Calculated properties

Calculations on BaSr5O6 in C2/m with HSE06 (remark: doubtful) yield an electron effective mass m* of 0.50 m0.
Calculations on RbHgFe2Br8 in P-1 with r2SCAN+U+rVV10 yield an electron effective mass m* of 43.00 m0.
With PBEsol, we obtain for BaMgPH in P3m1 an electron effective mass m* of 0.30 m0.
With r2SCAN+rVV10, we obtain for ZrVAt6 in P-31m an electron effective mass m* of 1.60 m0.
Calculations on Tl2MnSiTe4 in I-42m with PBEsol yield an electron effective mass m* of 0.38 m0.
Calculations on InGaAl4Te6 in Cm with rMGGAC (remark: doubtful) yield an electron effective mass m* of 0.46 m0.
With r2SCAN+U, we obtain for Sr2MnTiO6 in Pm-3m an electron effective mass m* of 0.53 m0.
With r2SCAN+rVV10, we obtain for Y3SBr7 in P3m1 an electron effective mass m* of 1.40 m0.
Calculations on CsNaZnTe2 in C2/c with r2SCAN+rVV10 yield an electron effective mass m* of 0.40 m0.
Calculations on GeBi4STe6 in P-3m1 with rVV10 yield an electron effective mass m* of 0.18 m0.
Calculations on Eu7H12Cl2 in P-6 with r²SCAN yield an electron effective mass m* of 1.80 m0.
Calculations on MgBiS2Br in C2/m with HSE06 yield an electron effective mass m* of 0.41 m0.
Calculations on C2H5NaO6P2Zn in P21/c with r2SCAN+rVV10 yield an electron effective mass m* of 0.71 m0.